{"formula": "RbEuS2 (rubidium europium sulfide)", "sg": "No. 166", "xc": "r2SCAN+rVV10", "unit-cell volume (hexagonal axes, 12 atoms) [Å³]": 342.0, "volume per atom [Å³]": 28.50}
{"formula": "RbLaF4", "sg": "P4/mmm", "xc": "DFT-PBEsol", "conventional cell volume (Z = 1) [Å³]": 107.6}